Calculated properties

Formula & Symmetry & Method & E$_{RPA}$(compound) − E$_{RPA}$(competing phases) [meV/atom] \\
\hline
strontium beryllium germanide SrBeGe & P6$_{3}$/mmc & the RPA on the rivals' mixture (on r2SCAN's orbitals) & -15 \\